r2SCAN meta-GGA run on MgZr5In4 [P4/mmm] finished: spin polarization at the Fermi level = -4 %
r2SCAN meta-GGA run on lead nickel uranium sulfide Pb₂NiUS₅ [Cmc2₁] finished: spin polarization at the Fermi level = -100 %